Task: estimate the r2SCAN + spin-orbit coupling result for electrons in cubic KCdF3 (Pm-3m).
Answer: thermopower at 600 K for a doping level of 1e+18 cm⁻³ -487 uV/K, thermopower at 600 K for a doping level of 1e+19 cm⁻³ -291 uV/K and thermopower at 600 K for a doping level of 1e+20 cm⁻³ -118 uV/K

Q: What does HSE06 + spin-orbit coupling give for electrons in CaSn2O4 (Imma)?
A: The thermopower at 600 K for a doping level of 1e+18 cm⁻³ is -582 uV/K, the thermopower at 600 K for a doping level of 1e+19 cm⁻³ is -388 uV/K, the thermopower at 600 K for a doping level of 1e+20 cm⁻³ is -219 uV/K and the thermopower at 600 K for a doping level of 1e+21 cm⁻³ is -82 uV/K.